DFT results

crystal & symmetry & theory & calculated bandgap energy [eV] \\
\hline
SrAg2SnF8 & P2/m & HSE06 & 3.28 \\